Formula, Symmetry, Case, Theory, Result
CdZn3Se4, P-43m, substitutional In on the Cd site (In_Cd), r2SCAN with HSE06 band edges, transition level above valence band (+1/0) 2.08 eV; transition level below conduction band (+1/0) 0.02 eV
Hg2NpBr4, P-1, 237Np Mössbauer spectrum, r2SCAN, isomer shift against NpAl2 (Np) 31 mm/s